Simulation summary

| Compound | Space group | Functional | Result |
|---|---|---|---|
| MgCu<sub>2</sub>SiS<sub>2</sub>Se<sub>2</sub> | C2 | r²SCAN | cell volume (Z = 2) 322.9 Å³; volume per atom 20.18 Å³ |
| Sr<sub>3</sub>MoS<sub>6</sub> | C2/m | GGA-PBEsol | unit cell volume 491.3 Å³; number of atoms in the cell 20; volume per atom 24.56 Å³ |
| KCu<sub>2</sub>Te<sub>2</sub> | I4/mmm | r²SCAN | cell volume 258.1 Å³; number of formula units Z 2; volume per atom 25.81 Å³ |
| BeHg<sub>3</sub>TeS<sub>3</sub> | R3m | HSE | unit cell volume (hexagonal axes, 24 atoms) 592.5 Å³ |
| La4PdAg3 | Pmm2 | r²SCAN | unit cell volume 224.1 Å³; number of atoms in the cell 8 |
| HfZrN<sub>2</sub> | P-6m2 | r²SCAN | volume of the unit cell 47.15 Å³; number of atoms in the cell 4; volume per atom 11.79 Å³ |
| CsYBeTe<sub>3</sub> | Cmcm | r2SCAN+rVV10 | unit-cell volume (24 atoms) 831.4 Å³ |
| Mg<sub>2</sub>Sc<sub>2</sub>Zr | I4/mmm | r²SCAN | cell volume (Z = 2) 235.1 Å³ |